According to r2SCAN, CaCoBN (P4/nmm) has a net moment of 0.0 μB/atom. At the r2SCAN level, Ba₂SrIn₂ intermetallic (P4/mbm) shows a net moment of 0.0 μB/atom. At the r2SCAN level, barium silver cadmium fluoride (BaAgCd₂F₈) (P1̄) shows a net moment of 0.0 μB/atom. At the HSE06 level, Zr₂CuAu₃In₂ intermetallic (P4̄m2) shows a net moment of 0.0 μB/atom. According to r2SCAN, SrRhAsO₆ (P312) has a net moment of 0.0 μB/atom. At the r2SCAN+rVV10 level, barium cerium uranium sulfide (Ba₂CeUS₆) (P2₁/c) shows a net moment of 0.0 μB/atom. According to r2SCAN, CoPd₄Ni₂Cu intermetallic (P4mm) has a net moment of 0.6 μB/atom. At the r2SCAN level, Cr₂RhIr₅ intermetallic (Amm2) shows a net moment of 0.2 μB/atom. According to r2SCAN, CaGaSn intermetallic (P6₃/mmc) has a net moment of 0.0 μB/atom. According to r2SCAN, Ag4Zn6F19 (C2) has a net moment of 0.1 μB/atom. At the r2SCAN+rVV10 level, Mn₂W intermetallic (I4/mmm) shows a net moment of 1.6 μB/atom. At the r2SCAN+rVV10 level, lanthanum silver aluminum sulfide (LaAg₂AlS₄) (I222) shows a net moment of 0.0 μB/atom. At the r2SCAN level, CaYAlTiO6 (P21) shows a net moment of 0.0 μB/atom. At the r2SCAN level, FeNi₄Pt₄ intermetallic (I4/mmm) shows a net moment of 0.9 μB/atom. According to HSE06, Ba₂ZrSe₂S₂ (I4/mmm) has a net moment of 0.0 μB/atom. According to r2SCAN+U+rVV10, sodium mercury manganese chloride (NaHgMnCl₅) (C2/c) has a net moment of 0.0 μB/atom. According to r2SCAN, Nd2PdPtO5 (P42/m) (remark: 4f moments left out) has a net moment of 0.0 μB/atom. According to r2SCAN+rVV10, silver platinum molybdenum telluride (Ag₂PtMoTe₆) (P2₁/c) has a net moment of 0.0 μB/atom. According to r2SCAN, Ti₆CuAl intermetallic (P6̄m2) has a net moment of 0.0 μB/atom. At the r2SCAN+rVV10 level, cesium actinium protactinium sulfide (Cs₂AcPaS₄) (P2/m) shows a net moment of 0.0 μB/atom. According to r2SCAN+rVV10, BiSnCl5 (P21/c) has a net moment of 0.0 μB/atom. According to WC, B2 CoSi ((001)-plane biaxial strain: -2.25%, cell clamped out of plane) has a net moment of 0.2 μB/atom. According to r2SCAN+rVV10, Ca2Co (Pnma) has a net moment of 0.0 μB/atom. At the r2SCAN level, VO(AsO₄) (P2₁/c) shows a net moment of 0.0 μB/atom.